First-principles data

1. SrAg4In6 (P-6m2): r²SCAN formation energy per atom -0.20 eV atom⁻¹